formula, space group, functional, remark, result
Ag12Sn2BiSb, I4/mmm, DFT-r2SCAN, -, unit cell volume (32 atoms) 619.1 Å³
C12H6Se6, C2/c, HSE06+D3(BJ), -, unit cell volume (Z = 4) 1411 Å³
MnIr8, I4/mmm, DFT-r2SCAN, -, unit cell volume (18 atoms) 253.5 Å³
TlPb2, P6/mmm, vdW-DF-cx, -, unit cell volume (3 atoms) 92.52 Å³
HfPdZn2, P4/mmm, HISS, -, unit cell volume (Z = 1) 66.01 Å³; volume per atom 16.50 Å³
ZnFeO2, P4/mmm, DFT-r2SCAN, -, unit cell volume (Z = 1) 39.33 Å³
Cd2SSe, Pmn21, Stillinger-Weber (force field), -, unit cell volume 209.8 Å³; number of atoms in the cell 8
B2 ZrRu, -, LAK, -, unit cell volume 36.31 Å³; number of atoms in the cell 2; volume per atom 18.16 Å³
Mn5Rh6Ga, Cmmm, DFT-r2SCAN, -, unit cell volume (Z = 2) 333.6 Å³
Sc6CO5, C2/m, DFT-r2SCAN, -, unit cell volume 270.7 Å³; number of atoms in the cell 24
KNa2, Imma, DFT-r2SCAN, -, unit cell volume 610.7 Å³; number of formula units Z 4
InBSb2, P3m1, DFT-r2SCAN, -, unit cell volume (Z = 1) 104.3 Å³; volume per atom 26.07 Å³
InPb2, I4/mmm, vdW-DF3-opt1, -, unit cell volume (6 atoms) 176.1 Å³
Ca2Ni3RuGe4, P-4m2, DFT-r2SCAN, -, unit cell volume 164.1 Å³; number of formula units Z 1; volume per atom 16.41 Å³
Pt2Ge, P63/mmc, SevenNet-0 (machine-learned potential), doubtful: it relaxed to a cell whose proportions differ from the given one's by over 8%, unit cell volume 94.71 Å³; number of formula units Z 2; volume per atom 15.79 Å³
Sc6RuTe2, P-62m, r2SCAN+rVV10, -, unit cell volume 196.5 Å³; number of formula units Z 1; volume per atom 21.83 Å³
Pb5HgS3Te3, P3m1, DFT-r2SCAN, -, unit cell volume 357.2 Å³; number of formula units Z 1
CsCl-type CaCd, -, MACE-MPA-0 (machine-learned potential), -, unit cell volume (Z = 1) 57.24 Å³
Tc, Im-3m, PW91, -, unit cell volume (2 atoms) 29.30 Å³; volume per atom 14.65 Å³
NaPbCuS2, P2/c, DFT-r2SCAN, -, unit cell volume (Z = 2) 241.0 Å³
L21 TiAlCo2, -, DFT-PBE, -, unit cell volume 198.1 Å³; number of formula units Z 4
Cs2RbVOF5, I4mm, DFT-r2SCAN, -, unit cell volume (20 atoms) 387.3 Å³
gamma-PbGe4O9, -, DFT-r2SCAN, -, unit cell volume 357.0 Å³; number of atoms in the cell 28
fcc Li, -, DFT-PBE, -, unit cell volume 81.01 Å³; number of atoms in the cell 4
CsRb3Se2, P-4m2, HSEsol, -, unit cell volume 260.4 Å³; number of formula units Z 1
CaHg2, Imma, DFT-PBEsol, -, unit cell volume (12 atoms) 292.1 Å³
PbCl2, P42/mnm, PET-OMAD-S (machine-learned potential), -, unit cell volume (Z = 2) 196.6 Å³
SnO, Cmce, rev-vdW-DF2, -, unit cell volume (16 atoms) 287.8 Å³; volume per atom 17.99 Å³
CaPt4Ga2, P42/mnm, DFT-r2SCAN, -, unit cell volume 240.8 Å³; number of atoms in the cell 14; volume per atom 17.20 Å³
Si3C2Ge, P3m1, WC, -, unit cell volume 77.57 Å³; number of formula units Z 1
PdSb2F12, R-3, r2SCAN+rVV10, -, unit cell volume (hexagonal axes) 599.4 Å³; number of atoms in the cell 45; volume per atom 13.32 Å³
PrSI, P21/c, DFT-PBE, -, unit cell volume 384.5 Å³; number of formula units Z 4